Calculations on CaZnGa (space group Imm2) (wavelength: 633, thickness: 10) with PBEsol yield a chroma of 6, a solar absorptance α_s (flat surface) of 38 %, a daylight transmission through a film of thickness 10 nm of 23 % and a hyperbolic bandwidth of 0.00 eV.